Calculated properties

compound; symmetry; case; functional; lattice contribution to the thermal conductivity parallel to a [W/m-K]; κ_ph ∥ b [W/m-K]; lattice thermal conductivity along the c axis [W/m-K]
LaMg2N4Ta; Pmn21, #31; 300 K; r²SCAN; 13; 5.6; 8.3